DFT results

compound & case & functional & remark & result \\
\hline
a-O-In (40 at.% In, balance O) & N interstitial (N_{i}) & HSE06 & this method failed its lab check; a learned potential made the glass; often metastable & standard deviation over sites of the transition level above valence band (-1/-3) 0.06 eV \\
a-SiN (atomic ratio Si:N = 42.9:57.1) & substitutional Zn impurity at the Si site (Zn_{Si}) & HSE06 & this method failed its lab check in oxides; a learned potential made the glass & standard deviation over sites of the transition level above valence band (-1/-2) 0.29 eV \\